Simulation summary

Task: estimate the DD-r2SCANH result for rhombohedral ScSrBaSbO₆ (R3, rhombohedral).
Answer: theoretical energy band gap 6.56 eV

Task: estimate the r2SCAN result for Ta10Au (I4/mmm).
Answer: theoretical energy band gap 0.00 eV